SrAuZn₂Sn (Imm2) by r2SCAN meta-GGA -> mean Bader charge (Sr) 1.42 e, mean Bader charge (Au) -1.18 e, mean Bader charge (Zn) -0.08 e, mean Bader charge (Sn) -0.07 e
Li3AgPu2Se6 (C2/m) by r2SCAN meta-GGA -> mean Bader charge (Li) 0.91 e, mean Bader charge (Ag) 0.43 e, mean Bader charge (Pu) 1.82 e, mean Bader charge (Se) -1.13 e
V₇S₈ (P-1) by r2SCAN meta-GGA -> mean Bader charge (V) 1.37 e, mean Bader charge (S) -1.20 e
EuY3S6 (P21/m) by r2SCAN meta-GGA -> mean Bader charge (Eu) 1.76 e, mean Bader charge (Y) 2.04 e, mean Bader charge (S) -1.31 e
Cu₅AgAl₆ (P2/m) by r2SCAN meta-GGA -> mean Bader charge (Cu) -1.05 e, mean Bader charge (Ag) -1.47 e, mean Bader charge (Al) 1.12 e
RuPd₄Zn₅ (Pmmm) by r2SCAN meta-GGA -> mean Bader charge (Ru) -0.34 e, mean Bader charge (Pd) -0.47 e, mean Bader charge (Zn) 0.44 e
TiCu₃Ga (Cmcm) by r2SCAN meta-GGA -> mean Bader charge (Ti) 1.36 e, mean Bader charge (Cu) -0.42 e, mean Bader charge (Ga) -0.09 e
Mg₂In₆Bi (C2/m) by r2SCAN meta-GGA -> mean Bader charge (Mg) 1.38 e, mean Bader charge (In) -0.32 e, mean Bader charge (Bi) -0.82 e
Cs2KLiTe2 (Ibam) by r2SCAN+rVV10 -> mean Bader charge (Cs) 0.74 e, mean Bader charge (K) 0.74 e, mean Bader charge (Li) 0.89 e, mean Bader charge (Te) -1.55 e
Sr₄Cu₃Ga (Pmm2) by r2SCAN meta-GGA -> mean Bader charge (Sr) 1.22 e, mean Bader charge (Cu) -1.21 e, mean Bader charge (Ga) -1.27 e
Zn3PBr2F (Pm) by r2SCAN+rVV10 -> mean Bader charge (Zn) 0.91 e, mean Bader charge (P) -0.86 e, mean Bader charge (Br) -0.56 e, mean Bader charge (F) -0.76 e
C12H15NO5S (P21) by r2SCAN+rVV10 -> mean Bader charge (C) 0.24 e, mean Bader charge (H) 0.10 e, mean Bader charge (O) -1.28 e, mean Bader charge (N) -1.28 e, mean Bader charge (S) 3.24 e